DFT results

## ScSCl (space group Pmmn)
PET-OMat-S+D3(BJ) (machine-learned potential) results
volume of the unit cell (Z = 2): 136.1 Å³